Computed values

Mn3O(SeO3)3 (C2/m); DFT-r2SCAN; volume of the unit cell (Z = 4): 887.7 Å³
Mg2RhPdIn2 (P-4m2); DFT-r2SCAN; volume of the unit cell: 124.0 Å³; number of atoms in the cell: 6